Simulation summary

When Ni5Zn3 (Cmmm) is calculated with DFT-r2SCAN, the magnetization is 0.14 T and the spin polarization at E_F is -51 %.